Calculated properties

r²SCAN gives Pb3Li14Cs2O14 (Immm, orthorhombic) a unit cell volume of 758.3 Å³, a number of formula units Z of 2 and a volume per atom of 11.49 Å³.
MACE-MPA-0 (machine-learned potential) gives In2Zn2NiPdNb2 (P-4m2, tetragonal) (remark: doubtful: it relaxed to a cell whose proportions differ from the given one's by over 8%) a volume of the conventional unit cell (8 atoms) of 133.6 Å³.
WC predicts that Cs2KZrOF5 (I4mm) has a unit-cell volume (Z = 2) of 397.3 Å³.
r²SCAN gives BaSbAs2 (C2/m) a volume of the conventional unit cell of 485.3 Å³, a number of formula units Z of 4 and a volume per atom of 30.33 Å³.
r²SCAN predicts that GaW2HfC2 (P63/mmc, hexagonal) has a cell volume of 153.8 Å³ and a number of atoms in the cell of 12.
RPBE predicts that dioptase (CuSiO3·H2O) has a unit cell volume (hexagonal axes, Z = 18) of 1539 Å³.
r2SCAN+rVV10 predicts that Pb2SeBr2 (R-3m) has a unit-cell volume (hexagonal axes, Z = 3) of 489.8 Å³.
r2SCAN+rVV10 gives Bi14O34S5 (C2, monoclinic) a conventional cell volume of 1572 Å³, a number of atoms in the cell of 106 and a volume per atom of 14.83 Å³.
r²SCAN gives Fe3CrB2 (Fmm2, orthorhombic) a volume of the conventional unit cell (24 atoms) of 220.3 Å³.
r2SCAN+U predicts that W2Mn2Ca3O12 (P1, triclinic) has a cell volume of 225.9 Å³ and a number of atoms in the cell of 19.
r²SCAN predicts that Ga2BaSe2Te2 (Cccm, orthorhombic) has a cell volume V of 925.5 Å³ and a number of formula units Z of 4.
HSE gives Sr4Cd (Pm-3m) a volume of the conventional unit cell (Z = 1) of 274.6 Å³.
r2SCAN+rVV10 predicts that Nb2Ti6Se (P-62m, hexagonal) has a cell volume V (9 atoms) of 153.8 Å³.
GGA-PBE gives murdochite-type MnMg6O8 a unit cell volume of 605.0 Å³ and a number of atoms in the cell of 60.
rVV10 predicts that C50H48N6S2 (P-1, triclinic) has a cell volume V of 1024 Å³ and a number of formula units Z of 1.
r²SCAN predicts that Ba3Ge6O12N2 (P-3) has a cell volume (23 atoms) of 348.0 Å³.